Computed values

DFT-r2SCAN gives orthorhombic Fr₂TlF₃ (Cmcm, orthorhombic) an average on-site force constant of Fr of 33 N/m, an average on-site force constant of Tl of 67 N/m and an average on-site force constant of F of 30 N/m.
r2SCAN with HSE06 band edges gives V_O in monoclinic Sr₉Cu₂Zn₄O₁₄ (C2/m, monoclinic) (4i position, fractional coordinates 0.08, 0, 0.59) an unpaired-spin count for q = +2 of 0.00, an unpaired-spin count for q = +1 of 1, an unpaired-spin count for q = 0 of 0.00 and an unpaired-spin count for q = -1 of 1.
DFT-HSE06 gives trigonal RbK₃Ru₂O₈ (P3̄m1, trigonal) a calculated Eg of 2.58 eV.
DFT-r2SCAN gives NaBe4SbO7 (P63mc) an upper bound on the polarization switching barrier of 814 meV/atom, an intrinsic coercive field Ec (upper bound) of 192 MV/cm and a nonpolar reference energy per atom above the polar state of 814 meV/atom.
DFT-PBE gives PbFeO(BO3) (Pnma) a formation energy of -1.64 eV atom⁻¹.
BEEF-vdW predicts that a (110) film of NbRh2Al (about 8 Å thick) has a calculated Eg of 0.00 eV.
DFT-PBEsol predicts that tetragonal CdAgPt₂In₂ (P4̄m2, tetragonal) has a lowest zone-centre optic mode frequency (negative when imaginary) of 61.59 cm^-1.
DFT-r2SCAN gives hexagonal Y₃IrAu₂Zn₃ (P6̄2m, hexagonal) a shear modulus of 27.9 GPa, a Young's modulus of 76.3 GPa, a lateral contraction ratio ν of 0.37, a density of 9.58 g/cm3, a bulk modulus B of 97.1 GPa and a Ranganathan–Ostoja-Starzewski anisotropy index of 0.49.
DFT-HSE06 gives a tetragonal CdZn₃Se₄(100) slab (P4̄m2, tetragonal) (Zn₂Se₂-terminated, with CdZnSe₂ beneath, from the bulk band edges) a surface electron affinity of 4.17 eV.
DFT-r2SCAN gives Ta5Mo3 (C2/m) an avg. Bader charge (Ta) of 0.31 e and an avg. Bader charge (Mo) of -0.52 e.
DFT-r2SCAN gives hexagonal Sc₄SnN₃ (P6₃/mmc, hexagonal) an ε2 at 3 eV excluding the intraband (Drude) term of 7.0 and an ε2 at 5 eV excluding the intraband (Drude) term of 7.1.
DFT-r2SCAN predicts that cubic AgPd₂S₄ (Fd3̄m, cubic) has a formation energy of -0.25 eV atom⁻¹.
r2SCAN+rVV10 predicts that orthorhombic NbNi₂As₃ (Pnma, orthorhombic) has a V/N of 15.1 A^3/atom.
DFT-r2SCAN gives tetragonal Sc₂FeGeC (P4/mmm, tetragonal) a Re εr at 633 nm wavelength of 3.7 and an ε″(633 nm) of 14.
r2SCAN+D3(BJ) gives monoclinic Sr₄Te₂BrCl₃ (Cm, monoclinic) an average bond length from Br to its 3 closest atoms of 3.045 Å and an average bond length from Cl to its 3 closest atoms of 2.967 Å.
r2SCAN+rVV10 predicts that triclinic C₉H₇ClN₂O₂ (P1̄, triclinic) has a calculated Eg of 1.65 eV.
DFT-r2SCAN gives Ba2Ni2In3 (C2/m) a reflectance at 450 nm of 46 %, a reflectance at 550 nm of 53 %, a reflectance at 633 nm of 52 % and a reflectance at 650 nm of 51 %.
DFT-r2SCAN predicts that anduoite (RuAs₂) (temperature: 600 K) has a wavenumber below which modes carry 50% of the heat in a polycrystal with 100 nm grains of 140 cm^-1 and a wavenumber below which modes carry 90% of the heat in a polycrystal with 100 nm grains of 216 cm^-1.
DFT (LDA) predicts that C54 TiGe₂ (Fddd, orthorhombic) ((001)-plane biaxial strain: +0.5%) has a lowest zone-centre optic mode frequency (negative when imaginary) of 90.20 cm^-1.
mBJ predicts that BaCaAs2 (P-6m2) (+2% uniaxial strain along [1-100]) has a calculated minimum direct energy gap of 1.104 eV.
r2SCAN+SOC predicts that monoclinic Sr₂BiRhO₆ (C2/m, monoclinic) has a VB spin splitting of 0.00 meV, a valence-band spin-splitting strength αv of 0.00 eV Å, a magnitude of the conduction-band spin splitting of 0.00 meV and a spin-splitting parameter α of the conduction band of 0.00 eV Å.
r2SCAN+rVV10 gives amorphous La39Hf32Al29 oxide (remark: a learned potential made the glass) a ⟨Z*⟩ of Al of 2.81 e, a ⟨Z*⟩ of Hf of 4.67 e, a ⟨Z*⟩ of La of 4.09 e and a ⟨Z*⟩ of O of -2.36 e.
DFT-r2SCAN gives rhombohedral La₅Y₂Ga₇O₂₁ (R3, rhombohedral) an algebraically smallest principal piezoelectric strain constant under a polar-axis field of -1.0 pC/N, a k²_max (thickness-shear mode) of 4.3 %, a max. clamped-film piezoelectric constant e31,f of 0.39 C/m² and a (e31,f²/ε)_max of 0.4 GPa.
r2SCAN+rVV10 predicts that triclinic LiIBr₅ (P1̄, triclinic) has a mean Li Bader volume of 4.2 Å^3, a mean I Bader volume of 31.1 Å^3 and a mean Br Bader volume of 36.7 Å^3.